hybrid DFT (HSE06) gives Mg2Co3O8 (space group P63mc) an ε_inf of 6.35, an optical refractive index of 2.52, a double refraction of 0.794, a reflectivity below the band gap of 0.186 and a high-frequency polarizability α∞ of 19.5 Å³ per formula unit.
r²SCAN and r²SCAN+rVV10 gives P5Sb (space group #8) an ε_inf of 12.1, an ε0 − ε∞ of 0.55, an optical refractive index of 3.47, a double refraction of 0.501, a reflectivity below the band gap of 0.306 and a high-frequency polarizability α∞ of 26.2 Å³ per formula unit.
r²SCAN and r²SCAN+rVV10 gives LiGaBr3 (space group P21/m) an ε_inf of 3.57, an ε0 − ε∞ of 4.99, an optical refractive index of 1.89, a double refraction of 0.031, a reflectivity below the band gap of 0.095 and a high-frequency polarizability α∞ of 14.6 Å³ per formula unit.
r²SCAN and HSE06 gives CaCu3Sn4O12 (space group Im-3) an ε_inf of 4.24, an ε0 − ε∞ of 14.0, an optical refractive index of 2.06, a double refraction of 0.000, a reflectivity below the band gap of 0.120 and a high-frequency polarizability α∞ of 27.9 Å³ per formula unit.